Simulation summary

With G0W0@r²SCAN (with r²SCAN's spin-orbit coupling added), we obtain for orthorhombic barium metatantalate (Amm2) a calculated G0W0+SOC direct band gap of 4.79 eV and a smallest vertical gap minus band gap by single-shot GW including spin-orbit effects of 0.65 eV. Calculations on KMo2SbO8 (P-1) with G0W0@r²SCAN (with r²SCAN's spin-orbit coupling added) yield a calculated G0W0+SOC direct band gap of 4.27 eV and a smallest vertical gap minus band gap by single-shot GW including spin-orbit effects of 0.04 eV. With G0W0@r²SCAN (with r²SCAN's spin-orbit coupling added), we obtain for KAgF4 (I4/mcm) a calculated G0W0+SOC direct band gap of 6.02 eV and a smallest vertical gap minus band gap by single-shot GW including spin-orbit effects of 0.10 eV. With G0W0@r²SCAN (with r²SCAN's spin-orbit coupling added), we obtain for trigonal Na2PdTe (P-3m1) a calculated G0W0+SOC direct band gap of 1.22 eV and a smallest vertical gap minus band gap by single-shot GW including spin-orbit effects of 0.42 eV.